Computed values

According to DFT-r2SCAN, Ba3MgN in #221 has a conventional cell volume of 182.8 Å³ and a number of atoms in the cell of 5. According to DFT-PBEsol, Li2BaAsP in I4mm has a unit cell volume (Z = 2) of 203.5 Å³. According to r2SCAN+rVV10, Ag2TiNbS4 in P63/mmc has a unit cell volume (Z = 2) of 302.4 Å³ and a volume per atom of 18.90 Å³. According to PBE+U, Na5VO5 in #15 has a volume of the unit cell (Z = 4) of 599.3 Å³ and a volume per atom of 13.62 Å³. At the DFT-r2SCAN level, ScGa3 in #166 shows a cell volume V (hexagonal axes, Z = 9) of 611.3 Å³. According to DFT-r2SCAN, SnGeSeTe in #160 has a conventional cell volume (hexagonal axes) of 337.8 Å³ and a number of formula units Z of 3. According to DFT-PBEsol, TiBi in Fm-3m has a conventional cell volume (Z = 4) of 183.4 Å³. According to DFT-r2SCAN, Ta2VFe3 in #166 has a cell volume (hexagonal axes) of 246.4 Å³ and a number of formula units Z of 3. According to PET-MAD-S 1.6 (machine-learned potential), Pb4SSe2Te in #99 has a conventional cell volume (8 atoms) of 245.5 Å³ and a volume per atom of 30.68 Å³. At the r2SCAN+rVV10 level, BaCaPBr in #160 shows a unit cell volume (hexagonal axes) of 378.5 Å³, a number of formula units Z of 3 and a volume per atom of 31.54 Å³. According to DFT-PBEsol, BaAl2Se4 in #40 has a volume of the conventional unit cell (28 atoms) of 823.5 Å³. According to DFT-PBE, CuAuF5 in #2 has a cell volume V of 104.8 Å³ and a number of atoms in the cell of 7. According to PET-MAD-S 1.6 (machine-learned potential), Ca2NF in #166 has a unit-cell volume (hexagonal axes) of 185.5 Å³, a number of atoms in the cell of 12 and a volume per atom of 15.46 Å³. At the DFT (LDA) level, Ba3SrN4I2 in #1 shows a volume of the unit cell (10 atoms) of 242.7 Å³. At the r2SCAN+D4 level, GeClF in P21/c shows a cell volume V (Z = 4) of 268.9 Å³. At the DFT (LDA) level, BaSrHf2O6 in #123 shows a unit cell volume (10 atoms) of 136.7 Å³.